HfZrO4 (space group Cmmm); PBE; unit-cell volume: 155.2 Å³; number of atoms in the cell: 12
Pb2Cd2SeTe3 (space group I4/mmm); r2SCAN; volume of the unit cell: 484.6 Å³; number of formula units Z: 2